Crystal & Space group & Theory & Remark & Result \\
\hline
tetragonal InNaSe₂ & #122 & DFT-HSE06 & - & total spin moment per formula unit 0.00 μB \\
cubic SnMn₃ & #225 & DFT-r2SCAN & - & total spin moment per formula unit 3.38 μB \\
orthorhombic MgSb₂S₄ & #62 & r²SCAN+rVV10 & - & total spin moment per formula unit 0.00 μB \\
orthorhombic Al₄Ni₃CoLa₄ & #26 & r²SCAN+rVV10 & - & total magnetic moment 0.00 μB per formula unit \\
tetragonal Co₃GeAl₂ & #123 & SCAN & another spin order may be lower & total magnetic moment 1.66 μB/formula unit \\
rhombohedral antimony selenide & #166 & DFT-r2SCAN & - & magnetic moment 0.00 μB per formula unit \\
tetragonal AlK₂H₅ & #123 & DFT-r2SCAN & - & net moment per formula unit 0.00 μB \\
ScTiAsP & P4/nmm & r²SCAN+rVV10 & - & magnetic moment per formula unit 0.00 μB \\
tetragonal Co₂TaNb & #123 & WC & another spin order may be lower & total magnetic moment per formula unit 3.28 μB \\
tetragonal Mn₂UGe₂ & #139 & AM05 & other calculations of this phase find no net moment & total spin moment per formula unit 5.69 μB \\
orthorhombic TaSn₂Se₂ & #42 & r²SCAN+rVV10 & - & magnetic moment 0.00 μB/formula unit \\
trigonal TiPtS₂ & #156 & DFT-r2SCAN & - & net magnetic moment 0.00 μB/formula unit \\